Ta2O5-SiO2 glass (30.5 mol% SiO2, balance Ta2O5) | r2SCAN+rVV10 (remark: a learned potential made the glass) | mean Born charge (O): -2.36 e | mean Born charge (Si): 4.12 e | mean Born charge (Ta): 6.01 e
La2O3-Nb2O5-HfO2 glass (29.7 mol% La2O3 and 26.6 mol% Nb2O5, balance HfO2) | r2SCAN+rVV10 (remark: a learned potential made the glass) | mean Born charge (Hf): 4.92 e | mean Born charge (La): 4.37 e | mean Born charge (Nb): 5.68 e | mean Born charge (O): -2.50 e
Bi2O3/SiO2-doped TeO2 glass (11.7 mol% Bi2O3 and 11.2 mol% SiO2) | r2SCAN+rVV10 (remark: a learned potential made the glass) | mean Born charge (Bi): 4.39 e | mean Born charge (O): -2.21 e | mean Born charge (Si): 3.75 e | mean Born charge (Te): 4.15 e
Ta2O5/ZrO2-doped HfO2 glass (9.3 mol% Ta2O5 and 7.7 mol% ZrO2) | r2SCAN+rVV10 (remark: a learned potential made the glass) | mean Born charge (Hf): 5.10 e | mean Born charge (O): -2.51 e | mean Born charge (Ta): 5.88 e | mean Born charge (Zr): 5.07 e
Si0.68Ca0.32O0.52N0.78 glass | r2SCAN+rVV10 (remark: a learned potential made the glass) | mean Born charge (Ca): 2.41 e | mean Born charge (N): -2.35 e | mean Born charge (O): -2.01 e | mean Born charge (Si): 3.08 e
Hf0.68Si0.32O1.41N0.4 glass | r2SCAN+rVV10 (remark: a learned potential made the glass) | mean Born charge (Hf): 4.76 e | mean Born charge (N): -2.78 e | mean Born charge (O): -2.31 e | mean Born charge (Si): 3.47 e
amorphous Zn49Zr28Ga16Sn7 oxide | r2SCAN+rVV10 (remark: a learned potential made the glass) | mean Born charge (Ga): 3.02 e | mean Born charge (O): -2.25 e | mean Born charge (Sn): 3.95 e | mean Born charge (Zn): 2.17 e | mean Born charge (Zr): 4.96 e
Nb2O5-La2O3 glass (43 mol% La2O3, balance Nb2O5) | r2SCAN+rVV10 (remark: a learned potential made the glass) | mean Born charge (La): 4.41 e | mean Born charge (Nb): 5.42 e | mean Born charge (O): -2.41 e
MgO/La2O3-doped HfO2 glass (19.5 mol% MgO and 2.6 mol% La2O3) | r2SCAN+rVV10 (remark: a learned potential made the glass) | mean Born charge (Hf): 4.89 e | mean Born charge (La): 4.31 e | mean Born charge (Mg): 2.14 e | mean Born charge (O): -2.43 e
Te53Si47 glass | r2SCAN+rVV10 (remark: a learned potential made the glass) | mean Born charge (Si): 1.20 e | mean Born charge (Te): -1.06 e
Si0.61La0.39O1.38N0.28 glass | r2SCAN+rVV10 (remark: a learned potential made the glass) | mean Born charge (La): 4.01 e | mean Born charge (N): -2.38 e | mean Born charge (O): -2.06 e | mean Born charge (Si): 3.20 e
Al0.85Sc0.15O0.6N0.6 glass | r2SCAN+rVV10 (remark: a learned potential made the glass) | mean Born charge (Al): 2.63 e | mean Born charge (N): -2.44 e | mean Born charge (O): -2.13 e | mean Born charge (Sc): 3.36 e
S35Ge30Te28As7 glass | r2SCAN+rVV10 (remark: a learned potential made the glass) | mean Born charge (As): 0.88 e | mean Born charge (Ge): 2.35 e | mean Born charge (S): -1.70 e | mean Born charge (Te): -0.65 e
amorphous Al75Mg25 oxynitride with 10% N | r2SCAN+rVV10 (remark: a learned potential made the glass) | mean Born charge (Al): 2.67 e | mean Born charge (Mg): 2.02 e | mean Born charge (N): -2.14 e | mean Born charge (O): -1.88 e
HfO2-doped Al2O3 glass (24.6 mol% HfO2) | r2SCAN+rVV10 (remark: a learned potential made the glass) | mean Born charge (Al): 2.82 e | mean Born charge (Hf): 4.48 e | mean Born charge (O): -1.95 e
La2O3-ZrO2 glass (43.9 mol% La2O3, balance ZrO2) | r2SCAN+rVV10 (remark: a learned potential made the glass) | mean Born charge (La): 4.18 e | mean Born charge (O): -2.65 e | mean Born charge (Zr): 4.97 e